First-principles data

ordered W0.5Mo0.5S2 in No. 35, point defect H_{i} by DD-RSH-CAM -> (+/0) donor level above the valence band 1.01 eV, (+/0) donor level below the conduction band 0.56 eV, (0/-) acceptor level above the valence band 1.26 eV, (0/-) acceptor level below the conduction band 0.31 eV
ordered Hg0.25Zn0.75Te in No. 31, point defect Li_{Hg} by HSE06 hybrid DFT -> (0/-) acceptor level above the valence band 0.05 eV, (0/-) acceptor level below the conduction band 1.59 eV
In2MoO6 in No. 136, vanadium at the In position by HSE06 hybrid DFT (remark: further charges may be stable) -> (2+/+) double donor level above the valence band 2.27 eV, (2+/+) double donor level below the conduction band 0.04 eV
amorphous CaMgSi2O6, Cr on Mg's site, mean over sites by HSE06 hybrid DFT (remark: this method failed its lab check; a learned potential made the glass; HSE06 spreads holes too much in silica; often metastable; the carrier often lies away from the defect) -> (3+/2+) triple donor level above the valence band -0.21 eV, (3+/2+) triple donor level below the conduction band 5.94 eV
CaSi(BO3)2 in No. 148, point defect Li_{Ca} by DD-RSH-CAM (remark: further charges may be stable) -> (0/-) acceptor level above the valence band 2.72 eV, (0/-) acceptor level below the conduction band 7.54 eV
arsenic(III) selenide in No. 12, point defect Se_{As}, lattice site 4i, frac. coords [0.12, 0, 0.43] by DD-RSH-CAM -> (+/0) donor level above the valence band 0.38 eV, (+/0) donor level below the conduction band 0.53 eV, (0/-) acceptor level above the valence band 0.65 eV, (0/-) acceptor level below the conduction band 0.26 eV
diamond-cubic germanium in No. 227, (Si_{Ge} + F_{i}) complex by r2SCAN meta-GGA -> (+/-) transition level above the valence band -0.05 eV
Cs2CdSn3Se8 in No. 19, point defect Li_{Cd} by r²SCAN+rVV10 with HSE06 band edges (remark: further charges may be stable) -> (0/-) acceptor level above the valence band 0.82 eV, (0/-) acceptor level below the conduction band 1.20 eV
Mg3ZnO4 in Pm-3m, Al on Zn's site by HSE06 hybrid DFT -> (+/0) donor level above the valence band 4.17 eV, (+/0) donor level below the conduction band 0.03 eV
lithium orthoantimonate in No. 13, point defect F_{O}, at (x, y, z) = (0.26, 0.14, 0.02), Wyckoff 4g by HSE06 hybrid DFT -> (+/-) transition level above the valence band 3.97 eV, (+/-) transition level below the conduction band 1.17 eV
Al2CS in No. 115, point defect N_{C} by HSE06 hybrid DFT -> (+/0) donor level above the valence band 1.15 eV, (+/0) donor level below the conduction band 0.04 eV
Rb5LiO2Te in No. 123, point defect V_{O} by r²SCAN+rVV10 with HSE06 band edges (remark: further charges may be stable) -> (2+/+) double donor level above the valence band 0.09 eV, (2+/+) double donor level below the conduction band 1.87 eV, (+/0) donor level above the valence band 1.34 eV, (+/0) donor level below the conduction band 0.61 eV
hexagonal dysprosium(III) oxide, point defect Dy_{i} by r²SCAN with HSE06 band edges (remark: 4f levels left out) -> (0/-) acceptor level above the valence band 5.48 eV, (0/-) acceptor level below the conduction band 0.27 eV
ordered GaAs0.25P0.75 in No. 215, point defect Mn_{Ga} by HSE06 hybrid DFT -> (0/-) acceptor level above the valence band 0.20 eV, (0/-) acceptor level below the conduction band 1.75 eV
C6H4Ag2N2O5 in No. 14, point defect V_{H}, on the 4e position, fractional coordinates 0.16, 0.51, 0.37 by HSE06 hybrid DFT -> (0/-) acceptor level above the valence band 1.36 eV, (0/-) acceptor level below the conduction band 1.53 eV
BaAgScTe2Se in No. 63, point defect V_{Se} by HSE06 hybrid DFT (remark: further charges may be stable; By its imaginary polar vibration the perfect crystal would distort at 0 K, and these numbers are for the undistorted form) -> (2+/0) transition level above the valence band 0.42 eV, (2+/0) transition level below the conduction band 0.82 eV
BeSnAsP in No. 24, point defect V_{P} by DD-RSH-CAM -> (+/0) donor level above the valence band 0.58 eV, (+/0) donor level below the conduction band 0.82 eV, (0/-) acceptor level above the valence band 0.90 eV, (0/-) acceptor level below the conduction band 0.51 eV
MgGeTe2 in No. 166, point defect F_{Te} by HSE06 hybrid DFT -> (+/0) donor level above the valence band 0.63 eV, (+/0) donor level below the conduction band 0.00 eV
gallium vanadate in No. 12, point defect Mo_{V} by r²SCAN with HSE06 band edges (remark: further charges may be stable) -> (+/0) donor level above the valence band 2.92 eV
Si4N2O5 glass, electrons trapped by the film itself, mean value for the sites sampled by r2SCAN meta-GGA (remark: the same calculation in HSE06 failed its lab check in oxides; a learned potential made the glass) -> (0/-) acceptor level above the valence band 3.82 eV, (-/2-) double acceptor level above the valence band 3.50 eV, (0/2-) transition level above the valence band 3.66 eV
wurtzite aluminum nitride, (C_{N} + Mg_{Al}) complex by HSE06 hybrid DFT (remark: C_N–Mg_Al(+5) can rearrange into a lower defect; C_N–Mg_Al(+5) may not be converged; C_N–Mg_Al(+4) can rearrange into a lower defect; C_N–Mg_Al(+4) may not be converged) -> (5+/4+) transition level above the valence band 0.02 eV, (5+/4+) transition level below the conduction band 5.58 eV
bixbyite In2O3 in Ia-3, F on O's site next to a vacancy of O by PBE0 -> (3+/2+) triple donor level above the valence band 2.55 eV, (2+/+) double donor level above the valence band 2.65 eV
tetragonal yttrium oxyfluoride in No. 129, point defect O_{F} by HSE06 hybrid DFT (remark: further charges may be stable) -> (0/-) acceptor level above the valence band 0.90 eV, (0/-) acceptor level below the conduction band 5.73 eV
Rb2TbYO4 in No. 164, point defect F_{O}, Wyckoff 2d, x = 1/3, y = 2/3, z = 0.91 by HSE06 hybrid DFT (remark: further charges may be stable; 4f levels left out) -> (+/0) donor level above the valence band 5.26 eV, (+/0) donor level below the conduction band 0.05 eV
CoSbS3 in No. 62, point defect V_{S}, 4c position, (x, y, z) = (0.28, 0.25, 0.21) by r²SCAN with HSE06 band edges (remark: further charges may be stable) -> (0/-) acceptor level above the valence band 0.78 eV, (0/-) acceptor level below the conduction band 0.27 eV
chalcopyrite cadmium tin arsenide in No. 122, point defect As_{i} by r²SCAN+rVV10 with HSE06 band edges -> (+/0) donor level above the valence band 0.27 eV, (+/0) donor level below the conduction band 0.00 eV
LaSiBO5 stillwellite in No. 144, point defect N_{O}, 3a site at (0.33, 0.14, 0.31) by DD-RSH-CAM -> (+/0) donor level above the valence band 1.80 eV, (+/0) donor level below the conduction band 7.38 eV, (0/-) acceptor level above the valence band 3.40 eV, (0/-) acceptor level below the conduction band 5.77 eV
NaPrTe2 in No. 227, point defect H_{i} by DD-RSH-CAM (remark: 4f levels left out) -> (+/-) transition level above the valence band 1.10 eV, (+/-) transition level below the conduction band 0.77 eV
ordered Ge0.75Si0.25O2 in No. 154, point defect P_{Si} by r²SCAN with HSE06 band edges (remark: further charges may be stable) -> (+/0) donor level above the valence band 4.92 eV, (+/0) donor level below the conduction band 0.93 eV
zinc-blende SiGe in F-43m, vacancy of Si next to a vacancy of Si, an ordered alloy by HSE06 hybrid DFT (remark: v_Si–v_Si(0) can rearrange into a lower defect; v_Si–v_Si(-2) can rearrange into a lower defect; v_Si–v_Si can rearrange into a lower defect) -> (0/2-) transition level above the valence band 0.62 eV, (0/2-) transition level below the conduction band 0.47 eV
Ca2Ge in Pnma, Y on Ca's site, site 4c at 0.15 0.25 0.58 by HSE06 hybrid DFT -> (+/0) donor level above the valence band 0.74 eV, (+/0) donor level below the conduction band 0.00 eV
Rb4Mg3H10 in No. 64, point defect Co_{Mg}, 4a site at (0, 0, 0) by HSE06 hybrid DFT (remark: further charges may be stable) -> (3+/+) transition level above the valence band 0.69 eV, (3+/+) transition level below the conduction band 3.77 eV, (+/0) donor level above the valence band 3.12 eV, (+/0) donor level below the conduction band 1.35 eV, (0/-) acceptor level above the valence band 3.55 eV, (0/-) acceptor level below the conduction band 0.92 eV